DFT results

Si0.75Ge0.25/Si(110) heterojunction with B on an interfacial Ge or Si site, 1.19×10¹⁴/cm²
functional: HSE
remark: the alloy is an ordered stand-in
site energy w.r.t. the main interface site (substitutional, bulk-like Si): 0.13 eV
site energy w.r.t. the main interface site (substituting for Si, 1st Si0.75Ge0.25 atomic layer): 0.00 eV
energy for Si-site substitution in the second Si0.75Ge0.25 atomic layer with respect to the main interfacial site: 0.00 eV
relative energy (Ge site in bulk-like Si0.75Ge0.25 vs. main interface site): -0.05 eV

ScPd5S (P4/mmm)
functional: r²SCAN
⟨V_Bader⟩(Sc): 9.8 Å3
⟨V_Bader⟩(Pd): 17.1 Å3
⟨V_Bader⟩(S): 14.4 Å3

cubic Sr4SiAs4 (P-43n)
functional: r2SCAN+rVV10 shifted to the HSE06 gap
α_dir(589 nm): 4.4 per μm
ideal solar cell efficiency η (thickness L = 0.5 μm, direct absorption): 23.0 %

rhombohedral Rh3NiMg4 (R-3m)
functional: r²SCAN
average interband ε₂ between 800 and 2500 nm: 17

hexagonal Ru3UB2 (P6/mmm)
functional: r²SCAN
mean Bader charge on uranium atoms: 1.37 e
mean Bader charge on ruthenium atoms: -0.28 e
mean Bader charge on boron atoms: -0.27 e

I4/m Zr5Te4(100) on Fd-3m YIr2(110)
functional: r2SCAN+rVV10
W_sep: 2.85 J m⁻²
minimum interfacial distance: 2.62 Å
contact potential: -1.09 eV

InGaP2 (112) [P-4m2] [zincblende (110)] on AlInP2 (112) [P-4m2] [zincblende (110)], fit 2
functional: r2SCAN+rVV10
W_sep: 1.93 J m⁻²
minimum distance across the interface: 2.38 Å
interface dipole barrier: 0.02 eV

BaSrCuO3 (Immm), randomly substituted solid solution
functional: r²SCAN
formation energy from the elements: -2.24 eV atom⁻¹

hexagonal Ni12Ca2Si7 (P-6)
functional: r²SCAN
absorptive part of the interband relative permittivity at 0.5 eV: 97
absorptive part of the interband relative permittivity at 0.75 eV: 68
absorptive part of the interband relative permittivity at 1 eV: 41
absorptive part of the interband relative permittivity at 1.25 eV: 25
absorptive part of the interband relative permittivity at 1.5 eV: 24
absorptive part of the interband relative permittivity at 2 eV: 15

Sc3Si5 on InAs(110)
functional: r²SCAN
interfacial energy σ: -0.0655 J m⁻²

(100)-oriented orthorhombic Pt2FeZr5 surface (Pbam), film thickness 3.6 Å
functional: GGA-PBEsol
vacuum work function: 3.18 eV

monoclinic Sn3GeO5 (P21), hole carriers
functional: r2SCAN+SOC
(S²σ/τ)_max at T = 300 K subject to abs(S) ≥ 100 μV/K: 3.9 ×10¹⁰ W/(m K² s)

Ni8SbP2 (C2/m)
functional: r²SCAN
absorptive part of the interband relative permittivity at 3 eV: 11
absorptive part of the interband relative permittivity at 5 eV: 7.6

CdIn4P4Se (R3m), Gd on Cd's site
functional: HSE
remark: 4f levels left out
(+/0) defect level above the top of the valence band: 1.25 eV
(+/0) defect level below the bottom of the conduction band: 0.00 eV

MoPt3 (Pmmn)
functional: r²SCAN
total DOS at the Fermi energy calculated with SOC: 0.74 per eV per atom

Y2Ga3 (Immm)
functional: r²SCAN
net magnetization: 0.11 μ_B/atom